Computed values

Mn$_{2}$V$_{2}$O$_{7}$ (P2$_{1}$/c, #14)
functional: r²SCAN+U
C$_{46}$: -0.2 GPa

B$_{2}$O$_{3}$-II, $\mathrm{Li_{i}}$ center, Δμ at the growth limit of lowest defect ΔH$_{f}$
functional: r²SCAN with HSE06 band edges
remark: further charges may be stable
defect formation energy of the +1 charge state for E$_{F}$ at the valence band edge: -3.26 eV